CaTa2O6 [P4/mmm] / revTPSS (remark: doubtful) / directionally averaged hole effective mass (harmonic mean): 1.465 m0
NbOI3 [C2] / r2SCAN+D3(BJ) / directionally averaged hole effective mass (harmonic mean): 0.963 m0
CdHgZn2Te4 [Aem2], Cm configuration, 62% heteroatomic pairs / GGA-PBEsol / directionally averaged hole effective mass (harmonic mean): 0.116 m0 / total energy minus that of the Pm configuration in which 46% of pairs are unlike: -2.067 meV per atom
Ra2TlTaO6 [Fm-3m] / r²SCAN (remark: doubtful) / directionally averaged hole effective mass (harmonic mean): 0.766 m0
C7H4Br2Se [P21/m] / LDA (remark: doubtful) / directionally averaged hole effective mass (harmonic mean): 2.610 m0
Cd5OTe4 [I-4m2], -1.2% uniaxial deformation along [001] / GGA-PBEsol / directionally averaged hole effective mass (harmonic mean): 0.751 m0 / strain energy: 0.329 meV per atom / uniaxial tensile stress (negative in compression): -0.290 GPa
Sr2AuP [R-3m] / r²SCAN / directionally averaged hole effective mass (harmonic mean): 0.722 m0 / E − E(Fm-3m): 0.00 meV per atom
Hf2TiSnC4 [P3m1] / SCAN+rVV10 (remark: doubtful) / directionally averaged hole effective mass (harmonic mean): 0.485 m0
Pb4S3Se [Pmmm] / WC (remark: doubtful: the gap is so narrow that the bands may be inverted) / directionally averaged hole effective mass (harmonic mean): 0.113 m0
InAl4As4Sb [I-4m2] / MS-PBEl / directionally averaged hole effective mass (harmonic mean): 0.214 m0
LiGaS2 [I-42d] / LDA / directionally averaged hole effective mass (harmonic mean): 0.563 m0
Rb2PdSSe [Cmc21] / GGA-PBEsol (remark: doubtful) / directionally averaged hole effective mass (harmonic mean): 1.743 m0
C7H7NO3Se [P-1] / r2SCAN+D3(BJ) (remark: doubtful) / directionally averaged hole effective mass (harmonic mean): 3.612 m0
CdSiF6 [R-3] / WC / directionally averaged hole effective mass (harmonic mean): 2.699 m0
SrCu2O2 [I41/amd], +2.25% uniaxial strain along [110], other dimensions held / LDA / directionally averaged hole effective mass (harmonic mean): 0.793 m0
C16H48Ge4Al2P2 [P-1] / r2SCAN+D3(BJ) (remark: doubtful) / directionally averaged hole effective mass (harmonic mean): 3.344 m0